When zinc diffusing interstitially in ZnWN₂ in P6₃mc, No. 186 (path: the easiest) is calculated with r²SCAN on a learned potential's paths, the migration barrier is 0.51 eV.
When Ba₂AuP₂ in C2/m, No. 12 is calculated with r²SCAN+rVV10, the elastic constant (C11) is 97.3 GPa, the elastic constant (C12) is 29.7 GPa, the elastic constant (C13) is 40.8 GPa, the elastic constant (C22) is 113 GPa, the elastic constant (C23) is 33.5 GPa and the elastic constant (C33) is 89.9 GPa.
We ran r²SCAN + spin-orbit coupling on SnGe₂Si in I-42d, No. 122 (remark: The undoped crystal's own electrons and holes change the coefficient by 10 μV/K or more up to 10¹⁸ per cm³ at 600 K and up to 10¹⁹ at 900 K, and the second set's often at heavier doping and lower temperature too. Those values, of which some even have their sign reversed, hang on the gap, and on giving electrons and holes the same relaxation time. r2SCAN usually makes a gap too narrow. HSE06 gives these bands a gap of 0.92 eV) and found that its undoped Seebeck coefficient (300 K) is -366 μV/K, its undoped Seebeck coefficient (600 K) is -212 μV/K and its undoped Seebeck coefficient (900 K) is -153 μV/K.
We ran DFT (r2SCAN) on PoF₄ in I4₁/amd, No. 141 and found that its mean Bader basin volume (Po) is 13.5 Å³ and its mean Bader basin volume (F) is 14.4 Å³.